{"formula": "MnF", "sg": "Cmcm", "xc": "r2SCAN+U", "total spin moment [μB per formula unit]": 0.00}